Computed values

* rhombohedral Sb [R-3m]: B3LYP (remark: it relaxed far from the starting structure) calculated smallest direct band-gap energy Eg,dir 2.36 eV
* U2Na2SiO8F2 [I41/amd]: DFT (r2SCAN) calculated smallest direct band-gap energy Eg,dir 2.52 eV, calculated Eg^SOC 2.12 eV